DFT results

Calculations on monoclinic LiSr₂CuN₂ (No. 12) (temperature: 300, bands: hse06, carriers: holes, doping: 19) with AMSET without the carriers' screening of phonons (r2SCAN's bands fitted to HSE06's, with spin-orbit coupling) yield a ratio of POP to total scattering rate for holes in the pristine crystal at T = 300 K of 93 %, an intrinsic hole–polar-phonon scattering rate at 300 K of 167.5 per ps, an AMSET electrical conductivity at 300 K for a hole concentration of 10¹⁹ cm⁻³ of 7 S/cm and a p-type Seebeck coefficient S (10¹⁹ cm⁻³, 300 K, AMSET) of 438 μV K⁻¹.